DFT results

- SrMgCo(PO4)2 in P-1: r²SCAN+U magnetic moment 0.0 μB/atom
- C2H12F5N6Sb in No. 12: r²SCAN+rVV10 nearest neighbours (N–H) 1.01 Å, nearest neighbours (C–N) 1.33 Å, nearest neighbours (H–F) 1.79 Å, nearest neighbours (Sb–F) 1.95 Å
- CsInF4·2H2O in No. 15: DFT (r2SCAN) distance to the next valence band 0.01 eV
- KNaS2O7 in P-1: DFT (r2SCAN) electron Frohlich coupling 4.46, electron polaron binding 180 meV, electron polaron mass 1.8 m_e, hole Frohlich coupling 19.5, mean longitudinal polar phonon 38 meV
- Sc3RuC4 in No. 12: DFT (r2SCAN) bulk modulus 192 GPa
- CaCuIn2 in No. 63, (010) facet, 16.0 Å film: DFT (PBEsol) surface energy 0.7 J/m2
- Zr2B3 in Cmcm, +2% uniaxial strain along [001], other dimensions held: PET-OMAD-S (machine-learned potential) energy relative to the unstrained cell 5.878 meV/atom, uniaxial stress, positive in tension 8.261 GPa
- Ni2Pd6Pt in C2/m: DFT (r2SCAN) site moments (Ni) 1.18 μB, site moments (Pt) 0.33 μB